{"formula": "dibarium silicide", "sg": "Pnma, #62", "case": "(001) surface plane, terminated by Ba over Si", "xc": "r2SCAN meta-GGA", "mean of the two principal surface stresses (tension positive) [N/m]": 0.2}
{"formula": "Y5Bi4Se", "sg": "I4/m, #87", "case": "(110) surface plane, terminated by YBi over Bi", "xc": "r2SCAN+rVV10", "mean of the two principal surface stresses (tension positive) [N/m]": 1.1}
{"formula": "SrLa2Ta2N6", "sg": "I4/mmm, #139", "case": "(001) surface plane, terminated by N over La", "xc": "r2SCAN meta-GGA", "mean of the two principal surface stresses (tension positive) [N/m]": 1.4}
{"formula": "monoclinic zinc molybdate", "case": "(010) surface plane, terminated by 2 O over Zn", "xc": "r2SCAN meta-GGA", "mean of the two principal surface stresses (tension positive) [N/m]": 1.0}
{"formula": "YbCuPb", "sg": "P6_3/mmc, #194", "case": "(0001) surface plane, terminated by half a layer of Yb over CuPb", "xc": "r2SCAN meta-GGA", "mean of the two principal surface stresses (tension positive) [N/m]": 0.1}
{"formula": "Pd5CdP", "sg": "P4/mmm, #123", "case": "(101) surface plane, terminated by half a layer of Pd over Pd and Pd", "xc": "r2SCAN meta-GGA", "mean of the two principal surface stresses (tension positive) [N/m]": 1.3}
{"formula": "BiGaO3", "sg": "Pcca, #54", "case": "(012) surface plane, terminated by 2 O over BiGa", "xc": "r2SCAN meta-GGA", "mean of the two principal surface stresses (tension positive) [N/m]": 0.0}
{"formula": "Ca3La2Si4", "sg": "P2_1/c, #14", "case": "(100) surface plane, terminated by Si over La", "xc": "r2SCAN meta-GGA", "mean of the two principal surface stresses (tension positive) [N/m]": -0.4}
{"formula": "sodium azide", "sg": "R-3m, #166", "case": "(11-20) surface plane, terminated by NaN3 over NaN3", "xc": "r2SCAN meta-GGA", "mean of the two principal surface stresses (tension positive) [N/m]": -0.2}
{"formula": "Sr2HfS4", "sg": "Pbam, #55", "case": "(111) surface plane, terminated by 2 S over Sr", "xc": "r2SCAN+rVV10", "mean of the two principal surface stresses (tension positive) [N/m]": -0.2}
{"formula": "antiferroelectric potassium cyanide", "case": "(100) surface plane, terminated by half a layer of KCN over KCN", "xc": "r2SCAN meta-GGA", "mean of the two principal surface stresses (tension positive) [N/m]": 0.1}
{"formula": "Ba2CuF6", "sg": "Cmce, #64", "case": "(001) surface plane, terminated by half a layer of F over F", "xc": "r2SCAN meta-GGA", "mean of the two principal surface stresses (tension positive) [N/m]": 0.3}